Er3CuSiS7 (P63) was studied in r2SCAN shifted to the HSE06 gap, where its refractive index n (λ → ∞) equals 2.57, its optical dielectric constant equals 6.60, its 589 nm refractive index equals 2.71, its long-wavelength Δn equals 0.064, its birefringence Δn at 589 nm equals 0.083 and its constringence equals 15.

Within r2SCAN shifted to the HSE06 gap, β-UNa2O4 (Pbca) is found to have a refractive index n (λ → ∞) of 1.88, an optical dielectric constant of 3.55, a 589 nm refractive index of 1.93, a long-wavelength Δn of 0.010, a birefringence Δn at 589 nm of 0.024 and a constringence of 26.